Cu [Fm-3m] by PBEsol => density 9.33 g/cm³, energy above competing phases 0 meV/atom, states at Fermi level 0.30 per eV per atom; vs measured: density 8.92 g/cm³ (fcc, 298 K)
CrFeV4 [P4/mmm] by r2SCAN => density 6.84 g/cm³
amorphous Ge28Sn14Se58 by r2SCAN+rVV10 (remark: a learned potential made the glass) => density 4.831 g/cm³, Young's modulus 21.569 GPa, mean coordination 2.817, mean bond length 2.523 Å, formation energy -0.247 eV/atom
Sr5B4SeO14 [P4/mnc] by r2SCAN => density 4.43 g/cm³, energy above competing phases 68 meV/atom, cohesive energy 5.84 eV/atom
amorphous Si-Y-Sr-La-O-N (cation ratio Si:Y:Sr:La = 53:24:17:6, N/(N+O) = 0.18) by r2SCAN+rVV10 (remark: a learned potential made the glass) => density 3.949 g/cm³, Young's modulus 88.876 GPa, mean coordination of the cations 5.311, mean bond length 2.149 Å, formation energy -2.972 eV/atom
nickel trialuminide [Pnma] by r2SCAN => density 4.05 g/cm³, energy above competing phases -12 meV/atom, cohesive energy 4.27 eV/atom, states at Fermi level 0.26 per eV per atom; vs measured: density 3.95 g/cm³ (ε)
KNaNpO3 [C2/m] by r2SCAN => density 6.03 g/cm³, energy above competing phases -11 meV/atom, cohesive energy 5.11 eV/atom
amorphous Zn-In-O (cation ratio Zn:In = 63:37) by r2SCAN+rVV10 (remark: a learned potential made the glass) => density 6.09 g/cm³